In experiments on unstrained CoPt (phase not stated), the band gap is 0 eV (metallic, no gap). Calculations on L10 CoPt (under uniaxial strain of +2.4% in the [110] direction) with LAK yield a computed band gap of 0.00 eV.